Computed values

formula & space group & case & method & result & experimental value \\
\hline
ramsdellite TiO2 & - & -1.2% uniaxial strain along [001] & LDA & calculated smallest direct gap 2.553 eV & unstrained TiO2 (anatase, I41/amd): smallest direct gap 3.5 eV \\
Y3Ag4InSe8 & C2/m, no. 12 & on the lattice of Y3Ag4InS8 & HSE06 & calculated smallest direct gap 1.287 eV & - \\
Tl3AsSe3 & R3m & +2.25% uniaxial strain along [1-100], other dimensions held & TPSS & calculated smallest direct gap 0.789 eV & unstrained Tl3AsSe3 (R3m): band gap 1.3 eV \\
TiSiO4 & P2/c, no. 13 & - & HSE06 & calculated smallest direct gap 4.274 eV & - \\
In4Ga3AlSb8 & P-4m2, no. 115 & - & HSE06 & calculated smallest direct gap 0.535 eV; median energy of the optical transitions 3.701 eV & - \\
NaK2I3 & P-3m1 & - & HSE06 & calculated smallest direct gap 4.794 eV & - \\
ScAlPAs & R3m & - & HSE06 & calculated smallest direct gap 2.261 eV; hole mass (harmonic mean over directions) 0.387 m_e & - \\
ZrTi2SnS8 & P2 & on the lattice of ZrTi2SnSe8 & MGGAC & calculated smallest direct gap 0.892 eV & - \\
CaIn2TiO6 & R3, no. 146 & at 9 GPa & DD-r²SCANH & calculated smallest direct gap 5.555 eV & - \\
HgSc4As4Se & R3m & -3% uniaxial strain along [11-20] & r2SCAN & calculated smallest direct gap 1.502 eV & - \\
CdMgTe2 & Pmm2 & - & HSE06 & calculated smallest direct gap 2.257 eV & - \\
Fr2AgGaF6 & Fm-3m, no. 225 & -1.5% biaxial strain in the (111) plane & HSE06 & calculated smallest direct gap 4.829 eV; energy relative to the unstrained cell 1.776 meV/atom; mean in-plane stress, positive in tension -1.053 GPa & - \\
Pb2SnZnS4 & Pm, no. 6 & - & WC & calculated smallest direct gap 1.692 eV & - \\
zircon-type YVO4 & - & -4.5% biaxial strain in the (001) plane & r2SCAN & calculated smallest direct gap 3.322 eV & unstrained YVO4 (I41/amd): optical gap 4.0 eV (absorption edge, approximate) \\
RbK2AgO2 & I4/mmm, no. 139 & - & HSE12s & calculated smallest direct gap 2.964 eV & - \\
antiferroelectric KCN & - & (001) face, 21.1 Å film & HSE06 & calculated smallest direct gap 6.571 eV & - \\